| crystal | symmetry | theory | remark | B/G ratio | longitudinal wave speed cL [km s⁻¹] | shear sound velocity [km s⁻¹] | average elastic wave velocity vm [km s⁻¹] | Debye temperature [K] | amorphous limit of the lattice thermal conductivity [W m⁻¹ K⁻¹] |
|---|---|---|---|---|---|---|---|---|---|
| Hf2AlSi | Amm2 | r2SCAN meta-GGA | metallic, and in good metals electrons carry most of the heat | 1.74 | 5.08 | 2.90 | 3.22 | 366 | 0.88 |